DFT-r2SCAN run on Y₃Ir₂ (I4/mcm, tetragonal), (101) facet, Y₂Ir termination above Y finished: vacuum work function = 2.92 eV
DFT-r2SCAN run on Y₂Ni₄GeSb₃ (P4̄m2, tetragonal) finished: real part of the dielectric function at 633 nm = 2.2, Im(ε) at 633 nm = 17
r2SCAN+rVV10 run on C₂₂H₂₆CuF₆N₆O₂Si (P1̄, triclinic) finished: valence band edge splitting ΔE_v between spin channels = 0.10 eV, width of the fully spin-polarized energy window above the CBM = 1.10 eV
DFT-r2SCAN run on Pd5InSe (P4/mmm) finished: electronic density of states near the Fermi level (within about 0.2 eV) = 0.451 states/eV per atom
DFT-r2SCAN run on Nb3WC4 (R-3m) finished: D_calc = 9.43 g/cm³, decomposition energy ΔE_d (compound minus competing phases) = 154 meV/atom, atomisation energy per atom = 7.59 eV atom⁻¹, D(E_F) = 0.50 per eV per atom
r2SCAN+rVV10 run on (TiO₂)₀.₆₁(ZrO₂)₀.₃₉ glass (remark: a learned potential made the glass; this method failed its lab check; its conductivities tend to be low) finished: Allen–Feldman thermal conductivity κ_AF at T = 600 K = 1.33 W/(m·K)
r2SCAN+SOC run on SrYAgTe₂Se (Cmcm, orthorhombic), CB electrons (remark: The undoped crystal's own electrons and holes change the coefficient by 10 μV/K or more up to 10¹⁸ per cm³ at 900 K, and the second set's often at heavier doping and lower temperature too. Those values hang on the gap, and on giving electrons and holes the same relaxation time. r2SCAN usually makes a gap too narrow. HSE06 gives these bands a gap of 1.37 eV) finished: peak τ-scaled power factor σS²/τ at 600 K under the constraint abs(S) ≥ 100 μV K⁻¹ = 12 ×10¹⁰ W/(m K² s)
DFT-r2SCAN run on amorphous Al₂O₃/NbSb interface (remark: a learned potential made the glass) finished: vacuum WF of the gate electrode with the dielectric removed = 4.512 eV, ideal work of separation with unrelaxed surfaces = 0.354 J/m2
DFT-r2SCAN run on TiAuCl₆ (P1̄, triclinic), lattice fixed to that of ZrAuCl₆ (remark: doubtful: the gap is so narrow that the bands may be crossed or inverted) finished: theoretical energy gap = 0.06 eV
r2SCAN+U run on NiCoFeO₄ (Imma, orthorhombic), temperature: 600 K finished: a-axis phonon thermal conductivity κ_ph = 18 W/(m·K), κ_L,b = 16 W/(m·K), lattice thermal conductivity κ_l in the c direction = 16 W/(m·K)
DFT-HSE06 run on GeAsSe (C2/m, monoclinic) finished: theoretical lowest direct bandgap = 1.20 eV, theoretical SOC-corrected band gap = 1.07 eV
r2SCAN with HSE06 band edges run on Hg₂P₃Cl (C2/c, monoclinic), oxygen-for-chlorine substitution (O_Cl) finished: transition level ε(+/-) measured from the VBM = 1.19 eV, transition level ε(+/-) measured down from the CBM = 0.55 eV